DFT (PBEsol) gives TaW3 [Immm, orthorhombic] a unit-cell volume (Z = 2) of 128.6 Å³. DFT (r2SCAN) predicts that CsLiMgS2 [C2/m] has a unit cell volume of 503.2 Å³ and a number of formula units Z of 4. DFT (r2SCAN) predicts that RuPdAs [F-43m, cubic] has a cell volume of 189.7 Å³, a number of atoms in the cell of 12 and a volume per atom of 15.81 Å³. DFT (LDA) predicts that PbHgZn2Te4 [P3m1, trigonal] has a volume of the unit cell of 255.9 Å³, a number of formula units Z of 1 and a volume per atom of 31.98 Å³. DFT (PBEsol) gives CsAlTe2 [C2, monoclinic] a conventional cell volume (Z = 4) of 731.1 Å³ and a volume per atom of 45.69 Å³. DFT (r2SCAN) gives Rb2Gd4Cu4S9 [C2/m, monoclinic] a cell volume V (38 atoms) of 842.1 Å³ and a volume per atom of 22.16 Å³. DFT (r2SCAN) predicts that Cs3AgF4 [Immm, orthorhombic] has a unit-cell volume (Z = 2) of 388.0 Å³ and a volume per atom of 24.25 Å³. PET-OMat-S (machine-learned potential) gives W6PdIr [Pm-3, cubic] a unit cell volume (Z = 1) of 127.0 Å³ and a volume per atom of 15.88 Å³. PET-OMAD-S (machine-learned potential) gives Be3Zn3Se4Te2 [P3m1, trigonal] a volume of the conventional unit cell of 257.0 Å³ and a number of formula units Z of 1. PET-MAD-S 1.6 (machine-learned potential) predicts that Ti7NbC4 [R3m, rhombohedral] has a cell volume (hexagonal axes, 36 atoms) of 481.5 Å³. PBEsol+D3(BJ) predicts that Al3Si [Pm-3m, cubic] has a unit cell volume of 60.08 Å³ and a number of atoms in the cell of 4. PBE+U gives AuFeO3 [Cm] a volume of the unit cell (Z = 8) of 540.4 Å³. PET-MAD-S 1.6 (machine-learned potential) predicts that W5Ge3Si7 [Fmm2, orthorhombic] has a conventional cell volume of 830.7 Å³ and a number of formula units Z of 4. PET-MAD-S 1.6 (machine-learned potential) predicts that Cs2Pb2BrCl5 [Cm, monoclinic] has a conventional cell volume (20 atoms) of 702.0 Å³. DFT (r2SCAN) gives NaCoF6 [R-3] (remark: doubtful: two programs disagree under PBEsol) a volume of the unit cell (hexagonal axes, 24 atoms) of 304.3 Å³. rSCAN predicts that In2PAs [R3m, rhombohedral] has a unit cell volume (hexagonal axes) of 323.1 Å³ and a number of formula units Z of 3. DFT (r2SCAN) predicts that Rb2KAlF6 [P-3m1, trigonal] has a unit cell volume of 204.5 Å³ and a number of formula units Z of 1. r2SCAN+rVV10 predicts that MAX-phase Ti2AlN has a unit cell volume (8 atoms) of 103.9 Å³ and a volume per atom of 12.99 Å³. BEEF-vdW gives Zr2VC [P-6m2] a volume of the conventional unit cell (Z = 2) of 130.3 Å³. MACE-MPA-0 (machine-learned potential) gives TiCrN2 [P4/mmm] a unit cell volume of 35.28 Å³ and a number of atoms in the cell of 4. DFT (r2SCAN) predicts that Ga2Si2O7 [P21/c, monoclinic] has a conventional cell volume of 467.7 Å³ and a number of atoms in the cell of 44. DFT (r2SCAN) gives Ni5O8 [C2/m, monoclinic] (remark: not the ground state) a volume of the unit cell (26 atoms) of 242.5 Å³. r2SCAN+rVV10 predicts that Cs4CaCd3Cl12 [Im-3m, cubic] has a volume of the unit cell of 1160 Å³ and a number of formula units Z of 2. DFT (r2SCAN) gives ScAu4Zn [P-1, triclinic] a cell volume V of 104.7 Å³ and a number of atoms in the cell of 6. DFT (PBEsol) gives perovskite CaRuO3 a unit cell volume of 221.7 Å³ and a number of formula units Z of 4. DFT (r2SCAN) predicts that RbBiO3 [Pm-3m, cubic] has a unit-cell volume (5 atoms) of 76.80 Å³. PET-MAD-S 1.6+D3(BJ) (machine-learned potential) gives InB7N8 [Imm2, orthorhombic] a unit cell volume (32 atoms) of 332.6 Å³ and a volume per atom of 10.39 Å³. DFT (r2SCAN) gives Li2CaCu2As2 [R-3m, rhombohedral] a unit-cell volume (hexagonal axes, 21 atoms) of 353.0 Å³. DFT (r2SCAN) predicts that Hf5Bi3N [P63/mcm, hexagonal] has a unit cell volume of 365.9 Å³ and a number of formula units Z of 2. rVV10 predicts that ZrTe3 [P21/m] has a unit cell volume of 243.8 Å³ and a number of formula units Z of 2. DFT (LDA) predicts that InGaAlAs3 [P3m1, trigonal] has a volume of the unit cell (6 atoms) of 143.3 Å³. DFT (r2SCAN) predicts that Au8Zn3Ga2 [Cmmm] has a unit cell volume (26 atoms) of 463.1 Å³ and a volume per atom of 17.81 Å³.